Simulation summary

crystal; symmetry; system; method; result
Br6 Ga1 Rb2 Tl3; C2/m; -; r²SCAN+rVV10; "hull distance 74 meV atom⁻¹; cohesive energy Ec 2.91 eV atom⁻¹; mass density 5.08 g/cm^3; formation energy with SOC -1.143 eV atom⁻¹"
ScTiNbB6; P6mm; -; r2SCAN meta-GGA; "mass density 5.03 g/cm^3; formation energy ΔEcp relative to the most competing phases 37 meV atom⁻¹; cohesive energy Ec 6.77 eV atom⁻¹; density of states at the Fermi level 0.14 per eV per atom"
stillwellite-type PrGeBO5; P31; (11-20)-oriented surface; r²SCAN+rVV10; E_surf 1.1 J m⁻²
Ba8 In1 O24 Sb6 Tl1; I-4m2; -; perturbation theory for the dielectric response (r²SCAN); high-frequency relative permittivity used in polaron modelling 6.48